{"compound": "Cu2GdO2TbTe2", "space_group": "P4mm, no. 99", "method": "r²SCAN", "energy offset ΔE to the next same-spin valence band [eV]": 0.00}
{"compound": "Cu2CoSnSe4", "space_group": "I-4", "method": "r²SCAN", "energy offset ΔE to the next same-spin valence band [eV]": 0.20}
{"compound": "GeNa2PuTe4", "space_group": "P2/m, no. 10", "method": "r²SCAN+rVV10", "energy offset ΔE to the next same-spin valence band [eV]": 0.13}
{"compound": "KPb2PuBr8 (potassium lead plutonium bromide)", "space_group": "P2/m, no. 10", "method": "r²SCAN+rVV10", "energy offset ΔE to the next same-spin valence band [eV]": 0.04, "separation of the valence-band edges of the two spin channels [eV]": 0.99}
{"compound": "Cs2NaEuCl6", "space_group": "Fm-3m", "method": "r²SCAN+rVV10", "energy offset ΔE to the next same-spin valence band [eV]": 0.00, "separation of the valence-band edges of the two spin channels [eV]": 0.23}
{"compound": "LiPaMoO4 (lithium protactinium molybdenum oxide)", "space_group": "C2/m, no. 12", "method": "r²SCAN+U", "energy offset ΔE to the next same-spin valence band [eV]": 0.19}
{"compound": "GeMoO6V", "space_group": "Pc, no. 7", "method": "r²SCAN+U", "energy offset ΔE to the next same-spin valence band [eV]": 0.44}
{"compound": "LaCo3Cr4O12", "space_group": "Im-3", "method": "r²SCAN+U", "energy offset ΔE to the next same-spin valence band [eV]": 0.00}